Calculated properties

When a (10-1)-oriented CoMn(PO4)2 surface (space group P21/m, No. 11) (outermost layer 2 O, subsurface O) is calculated with r²SCAN+U, the outward displacement of the outermost O atoms relative to the slab centre is -0.07 angstrom.